Calculated properties

Al2In3As4Sb (R3m) | HSE03 | unit-cell volume (hexagonal axes): 825.1 Å³ | number of formula units Z: 3